First-principles data

With r²SCAN+DMFT at 600 K with a fixed double counting, we obtain for Ti2Ta2NbC5 (#160) a minimum of the magnetic-ion character at the VBM and at the CBM (DMFT, 0 if gapless or if the gap is set by a wide band) of 0.00 % and an electronic heat capacity coefficient by DMFT of 7.4 mJ/(mol K²).

Calculations on MnTi(PO4)2 (P21/m) with r²SCAN+U yield a phonon contribution to the entropy (T = 50 K) of 10 J/(mol K), a phonon contribution to the entropy (T = 100 K) of 42 J/(mol K), a phonon contribution to the entropy (T = 200 K) of 119 J/(mol K), a phonon contribution to the entropy (T = 298 K) of 187 J/(mol K), a phonon contribution to the entropy (T = 600 K) of 348 J/(mol K) and a phonon contribution to the entropy (T = 1000 K) of 487 J/(mol K).

With PBEsol+DMFT, we obtain for VCu3 (#139) a Sommerfeld coefficient γ of 10.652 mJ/(mol K²).

Calculations on the (100) surface of VCoPtPd (I-4m2) (7.5 Å film) with PBEsol+DMFT yield a Sommerfeld coefficient γ of 29.344 mJ/(mol K²).